[DFT-HSE06] orthorhombic GeS (Pnma), N on S's site: ε(0/1-) − E_v = 0.27 eV, E_c − ε(0/1-) = 1.42 eV
[DFT-HSE06] monoclinic HfO₂, Lu_Hf-Lu_Hf complex (remark: the host may rearrange around Lu_Hf–Lu_Hf(0)): ε(0/2-) − E_v = 1.16 eV, E_c − ε(0/2-) = 4.53 eV
[DFT-HSE06] bixbyite In₂O₃ (#206), Mo_In-Zr_In complex: ε(4+/3+) − E_v = 1.32 eV, E_c − ε(4+/3+) = 1.28 eV, ε(3+/2+) − E_v = 1.99 eV, E_c − ε(3+/2+) = 0.61 eV
[DFT-HSE06] LiTlHPO₃ (#5), V_Tl center: ε(1-/2-) − E_v = 5.05 eV, E_c − ε(1-/2-) = 0.09 eV